Calculated properties

| Crystal | Symmetry | Method | Result |
|---|---|---|---|
| CeRu2Si2 | I4/mmm | HSE06 hybrid DFT | cell volume V 173.0 Å³; number of formula units Z 2 |
| InO3Sc | P6_3/mmc, No. 194 | DFT-LDA | cell volume V (10 atoms) 124.6 Å³; volume per atom 12.46 Å³ |
| HfOS (hafnium oxysulfide) | Pnma, No. 62 | r²SCAN+rVV10 | cell volume V 171.8 Å³; number of atoms in the cell 12; volume per atom 14.32 Å³ |
| Cs3BiSbI9 | P3m1 | PET-OMat-S (machine-learned potential) | cell volume V (14 atoms) 707.5 Å³ |
| Ba2O6SrW | Fm-3m, No. 225 | PET-OMat-S (machine-learned potential) | cell volume V 664.5 Å³; number of atoms in the cell 40 |
| Au2Ho | I4/mmm, No. 139 | revPBE | cell volume V (6 atoms) 128.6 Å³ |
| Sc3Al2N5 | Immm | PET-OMat-S (machine-learned potential) | cell volume V 207.0 Å³; number of atoms in the cell 20; volume per atom 10.35 Å³ |
| CdS | P3m1 | DFT (PBE) | cell volume V (Z = 8) 416.4 Å³ |
| LiPtSn | F-43m, No. 216 | DFT (PBEsol) | cell volume V 230.8 Å³; number of atoms in the cell 12 |
| C2HfNb | Fmmm, No. 69 | DFT (PBE) | cell volume V (Z = 16) 758.3 Å³; volume per atom 11.85 Å³ |
| Ga2AsBi | P-4m2 | PET-OMAD-S (machine-learned potential) | cell volume V 87.59 Å³; number of formula units Z 1 |
| ilmenite CdTiO3 | R-3 | r2SCAN meta-GGA | cell volume V (hexagonal axes) 357.5 Å³; number of atoms in the cell 30 |